r2SCAN meta-GGA run on hafnium cobalt germanide (HfCoGe2) (P4/nmm) finished: V/N = 15.8 Å³ per atom
r²SCAN+rVV10 run on ordered PbTe0.5Se0.5 (R-3m) finished: energy above the convex hull = 8 meV per atom, cohesive energy (E_coh) = 3.42 eV atom⁻¹, theoretical density = 8.20 g/cc, formation energy with SOC = -0.472 eV atom⁻¹
r2SCAN meta-GGA run on Ir2MnAl intermetallic (P4/mmm) finished: d ln M/d ln V = 0.50, K = 231 GPa
r2SCAN meta-GGA run on TiZrCSb (P-3m1) finished: ΔHf = -0.81 eV atom⁻¹
r2SCAN meta-GGA run on D022 vanadium trialuminide (I4/mmm), Bi on the Al site (site 1 of 2), 1 out of 27 finished: unit-cell parameter a = 3.776 angstrom, length of lattice vector c = 8.306 angstrom, mean dopant–neighbour distance over the 12 closest atoms = 2.840 angstrom, ΔV_atom/V_atom = 2.514 %
r²SCAN shifted to the HSE06 gap run on Sr3MgSb2O9 (P-3m1) finished: direct optical absorption onset E_onset at 1 μm⁻¹ = 3.91 eV, computed E_onset − Eg = 0.92 eV, direct optical absorption onset E_onset at 10 μm⁻¹ = 5.18 eV, direct-transition absorption coefficient α(589 nm) = 0.00 per μm, ideal solar cell efficiency η (thickness L = 0.5 μm, direct absorption) = 0.5 %
CAM-B3LYP run on ordered Ga0.75Al0.25Sb (P-43m) finished: computed bandgap = 3.06 eV
r²SCAN+U+rVV10 run on TiOBr (Pmmn), for T = 600 K finished: phonon frequency at which cumulative κ_lat reaches 50% of the total = 92 cm⁻¹, phonon frequency at which cumulative κ_lat reaches 90% of the total = 499 cm⁻¹
r²SCAN+rVV10 run on BaSe2S (P-421m) finished: cv at 298 K = 0.289 J/g·K
HSE06 hybrid DFT run on ordered Ti0.5Zr1.5NbN3 (P-6m2) finished: lowest Γ-point phonon frequency excluding acoustic modes (imaginary reported as negative) = 75.04 cm⁻¹
r2SCAN meta-GGA run on Sr2Pd6Ge3 (P-62m) finished: mean Bader basin volume V_Bader of Sr = 17.5 Å^3, mean Bader basin volume V_Bader of Pd = 20.6 Å^3, mean Bader basin volume V_Bader of Ge = 18.3 Å^3
RPA+ on HSE06's orbitals run on zincblende InP, C(i) migration, +2 charge state finished: E_mig for diffusion in three dimensions = 1.32 eV